First-principles data

r2SCAN predicts that NpFeTlO6 (P-31c, No. 163) has a DOS effective mass md* of the conduction band of 1.4 m₀, a NC (300 K) of 4.2e+19 per cm³, an energy separation to the next conduction band of the same spin of 0.35 eV, an effective mass of a hole (m*h) of 22 m₀, a hole DOS mass mdh of 18 m₀ and a hole effective density of states (Nv) at room temperature of 2e+21 per cm³.